DFT results

r²SCAN run on alpha-WC finished: unit cell volume (2 atoms) = 20.76 Å³
GGA-PBEsol run on YNb3O6 (Cm) finished: unit cell volume (Z = 2) = 252.6 Å³
r2SCAN+rVV10 run on L10 PtZn (P4/mmm) finished: unit cell volume (2 atoms) = 27.96 Å³
r²SCAN run on WMn2B4 (Immm) (remark: doubtful) finished: unit cell volume = 119.7 Å³, number of atoms in the cell = 14
GFN1-xTB (tight binding) run on α-Sn (Fd-3m) finished: unit cell volume (8 atoms) = 275.5 Å³
r²SCAN run on BaAcAl6 (Pmm2) finished: unit cell volume = 403.4 Å³, number of formula units Z = 2
r²SCAN run on KGeSiH (C2/m) finished: unit cell volume = 332.6 Å³, number of atoms in the cell = 16
r2SCAN+rVV10 run on Hf5NiPb3 (P63/mcm) finished: unit cell volume (18 atoms) = 374.9 Å³
r2SCAN+rVV10 run on CdSb (Fm-3m) finished: unit cell volume (Z = 4) = 210.1 Å³, volume per atom = 26.26 Å³
r²SCAN run on Mn4FeGa (C2/m) finished: unit cell volume (12 atoms) = 159.8 Å³, volume per atom = 13.32 Å³
SevenNet-l3i5 (machine-learned potential) run on rock-salt SnTe finished: unit cell volume = 263.7 Å³, number of formula units Z = 4, volume per atom = 32.96 Å³
r²SCAN run on SrAg2SnSe4 (I-42m) finished: unit cell volume (Z = 2) = 433.1 Å³, volume per atom = 27.07 Å³
LDA run on RuCoNiAl3 (P3m1) finished: unit cell volume (Z = 1) = 70.77 Å³
PET-MAD-S 1.6+D3(BJ) (machine-learned potential) run on SrCaF4 (P4/mmm) finished: unit cell volume (6 atoms) = 88.19 Å³
PET-MAD-S 1.6 (machine-learned potential) run on Cs4Mg2Zn2As3P (Fmm2) finished: unit cell volume = 1397 Å³, number of formula units Z = 4
r²SCAN run on Bi8SiF6 (P422) finished: unit cell volume = 385.4 Å³, number of atoms in the cell = 15
PET-OMAD-S (machine-learned potential) run on YAg2Cd (Fm-3m) finished: unit cell volume = 323.2 Å³, number of formula units Z = 4
LDA run on SnSSe (P3m1) finished: unit cell volume (Z = 3) = 209.1 Å³
r²SCAN run on BiGaRuO6 (P4_2nm) finished: unit cell volume (18 atoms) = 207.5 Å³
GGA-PBEsol run on Nb12As3P (Fm-3) finished: unit cell volume = 1038 Å³, number of atoms in the cell = 64
r²SCAN run on SiB2O5 (Pbam) finished: unit cell volume (Z = 2) = 121.3 Å³
PET-MAD-S 1.6 (machine-learned potential) run on Pt2Rh (I4/mmm) finished: unit cell volume = 89.04 Å³, number of atoms in the cell = 6, volume per atom = 14.84 Å³
r²SCAN run on Y3ScAg4 (P4/mmm) finished: unit cell volume (Z = 1) = 182.6 Å³
LDA run on C54 TiGe2 (Fddd) finished: unit cell volume = 366.4 Å³, number of formula units Z = 8